{"formula": "PdCuGa", "sg": "P3m1", "xc": "DFT-r2SCAN", "minimum Cu–Ga interatomic distance [Å]": 2.41, "minimum Pd–Ga interatomic distance [Å]": 2.64}
{"formula": "LaNiZn2Al", "sg": "Imm2, No. 44", "xc": "DFT-r2SCAN", "minimum Ni–Al interatomic distance [Å]": 2.43, "minimum Ni–Zn interatomic distance [Å]": 2.47, "minimum La–Zn interatomic distance [Å]": 3.17}